Calculated properties

Formula  Symmetry  Functional  Ge local moment [μB]
hexagonal Ba1 Ge2 Mn3  P6_3/mmc  r2SCAN meta-GGA  -0.10